Calculated properties

rVV10 run on AsF4 in P1, #1, external pressure of 3 GPa (remark: without LO-TO splitting) finished: top optical phonon = 700 cm⁻¹
DFT-PBEsol run on SnPb3S3Se in R3m (remark: without LO-TO splitting) finished: top optical phonon = 228 cm⁻¹
DFT-r2SCAN run on NiAs-type CrTe in P6_3/mmc, #194 (remark: without LO-TO splitting) finished: top optical phonon = 204 cm⁻¹
DFT-PBEsol run on AuCoS2 in P2/c (remark: without LO-TO splitting) finished: top optical phonon = 410 cm⁻¹
optB88-vdW run on LiAuTe in F-43m, #216 (remark: without LO-TO splitting) finished: top optical phonon = 235 cm⁻¹
DFT-PBEsol run on Rb2Pt3S4 in Fmmm, #69 (remark: without LO-TO splitting) finished: top optical phonon = 391 cm⁻¹
DFT-PBEsol run on NiPd5Ag2 in P2/m, #10 (remark: without LO-TO splitting) finished: top optical phonon = 242 cm⁻¹
DFT-PBEsol run on Ni3S in Cmcm, #63, in the Pd3S lattice (remark: without LO-TO splitting) finished: top optical phonon = 292 cm⁻¹
DFT-PBEsol run on Cs4RbCuO2Te in P4/mmm, #123 (remark: without LO-TO splitting) finished: top optical phonon = 608 cm⁻¹
r2SCAN+rVV10 run on LiSO3F in C2/m, #12 (remark: without LO-TO splitting) finished: top optical phonon = 1338 cm⁻¹
DFT-r2SCAN run on BeO in Pm-3n (remark: without LO-TO splitting) finished: top optical phonon = 1025 cm⁻¹ [measured: BeO (bromellite, P63mc): highest zone-centre phonon = 1097 cm⁻¹ (Raman)]
DFT-r2SCAN run on La6InPb3 in Pmm2, #25 (remark: doubtful: it relaxed to a cell whose proportions differ from the given one's by over 8%; without LO-TO splitting) finished: top optical phonon = 134 cm⁻¹
DFT-r2SCAN run on Zr6Ta3Ir2Rh in Cmmm, #65 (remark: without LO-TO splitting) finished: top optical phonon = 215 cm⁻¹
DFT-r2SCAN run on Lu2Ge2O7 in P41212 (remark: without LO-TO splitting) finished: top optical phonon = 901 cm⁻¹
PET-OMAD-S (machine-learned potential) run on Sr2BeP2 in Cmc21 (remark: without LO-TO splitting) finished: top optical phonon = 565 cm⁻¹
PET-OMAD-S (machine-learned potential) run on Cs3AuSeS in R3c, #161 (remark: without LO-TO splitting) finished: top optical phonon = 329 cm⁻¹
DFT-HSE06 run on ScTaO4 in C2/m, #12 (remark: without LO-TO splitting) finished: top optical phonon = 887 cm⁻¹
SevenNet-0 (machine-learned potential) run on Ba2ZnTe2F2 in P-4m2, #115 (remark: without LO-TO splitting) finished: top optical phonon = 240 cm⁻¹
DFT-r2SCAN run on HfAgZnIn in P4mm, #99 (remark: without LO-TO splitting) finished: top optical phonon = 178 cm⁻¹
PET-OMAD-S (machine-learned potential) run on Cu2CdGeS2Se2 in Fmm2, -1.2% biaxial strain in the (001) plane (remark: without LO-TO splitting) finished: top optical phonon = 336 cm⁻¹
r2SCAN+D3(BJ) run on Au2Al2Se3S in Pm, #6 (remark: without LO-TO splitting) finished: top optical phonon = 471 cm⁻¹
MACE-MPA-0 (machine-learned potential) run on ordered Sn0.5Ge0.5O2 in Pmmm, #47, +3% uniaxial deformation along [100] (remark: without LO-TO splitting) finished: top optical phonon = 798 cm⁻¹
DFT-r2SCAN run on FeCo2InN in P4/mmm (remark: doubtful; without LO-TO splitting) finished: top optical phonon = 592 cm⁻¹
DFT-PBEsol run on CaZn2SO6 in R-3, #148 (remark: without LO-TO splitting) finished: top optical phonon = 718 cm⁻¹